| Compound | Space group | System | Functional | p-type carrier mobility at 300 K computed with AMSET [cm²/(V s)] | p-type Seebeck coefficient S (10¹⁹ cm⁻³, 300 K, AMSET) [μV K⁻¹] | Maximum p-type power factor at 300 K from AMSET [μW/(cm K²)] |
|---|---|---|---|---|---|---|
| Al15Si8SbSe8 | C2 | temperature: 300, carriers: holes, doping: 19 | AMSET in r2SCAN | 35 | 333 | 9.5 |